| compound | symmetry | theory | result |
|---|---|---|---|
| monoclinic AlPt2La2 | C2/c | r²SCAN | lanthanum 5d occupation number per atom 2.1; lanthanum 5d band centre (filled states only, Fermi level at zero) -2.59 eV; lanthanum 4f occupation number per atom 0.2; lanthanum 4f band centre (filled states only, Fermi level at zero) -2.29 eV; platinum 5d occupation number per atom 8.9; platinum 5d band centre (filled states only, Fermi level at zero) -3.74 eV |
| HoWO4Cl | C2/m | r²SCAN | holmium 5d occupation number per atom 1.2; mean energy of the filled holmium 5d states measured from the valence band edge -3.31 eV; tungsten 5d occupation number per atom 3.1; mean energy of the filled tungsten 5d states measured from the valence band edge -4.58 eV; oxygen 2p occupation number per atom 4.8; mean energy of the filled oxygen 2p states measured from the valence band edge -3.04 eV |
| tetragonal VHfSb | I4/mmm | r²SCAN | hafnium 5d occupation number per atom 3.3; hafnium 5d band centre (filled states only, Fermi level at zero) -2.50 eV; vanadium 3d occupation number per atom 4.0; vanadium 3d band centre (filled states only, Fermi level at zero) -1.64 eV; antimony 5s occupation number per atom 1.4; antimony 5s band centre (filled states only, Fermi level at zero) -10.89 eV |
| monoclinic NbBeCaN3 | P21/m | r²SCAN | niobium 4d occupation number per atom 2.8; mean energy of the filled niobium 4d states measured from the valence band edge -3.76 eV; nitrogen 2p occupation number per atom 4.3; mean energy of the filled nitrogen 2p states measured from the valence band edge -2.62 eV |
| monoclinic C12H12FeO6 | P21/c | r²SCAN+rVV10 | iron 3d occupation number per atom 6.1; mean energy of the filled iron 3d states measured from the valence band edge -3.65 eV; hydrogen 1s occupation number per atom 0.5; mean energy of the filled hydrogen 1s states measured from the valence band edge -7.89 eV; carbon 2p occupation number per atom 2.5; mean energy of the filled carbon 2p states measured from the valence band edge -6.46 eV |
| TlHgCoCl5 | C2/c | r²SCAN+U+rVV10 | thallium 6s occupation number per atom 2.0; mean energy of the filled thallium 6s states measured from the valence band edge -2.80 eV; thallium 6p occupation number per atom 0.7; mercury 5d occupation number per atom 10; mean energy of the filled mercury 5d states measured from the valence band edge -5.65 eV; cobalt 3d occupation number per atom 7.2 |
| monoclinic Na4Ru(NO2)6·H2O | C2/c | r²SCAN | ruthenium 4d occupation number per atom 6.8; mean energy of the filled ruthenium 4d states measured from the valence band edge -1.16 eV; nitrogen 2p occupation number per atom 2.5; mean energy of the filled nitrogen 2p states measured from the valence band edge -7.16 eV; hydrogen 1s occupation number per atom 0.4; mean energy of the filled hydrogen 1s states measured from the valence band edge -7.64 eV |
| Mg4HgI8 | C2/m | r²SCAN+rVV10 | mercury 5d occupation number per atom 10; mean energy of the filled mercury 5d states measured from the valence band edge -3.97 eV; iodine 5p occupation number per atom 5.6; mean energy of the filled iodine 5p states measured from the valence band edge -1.96 eV |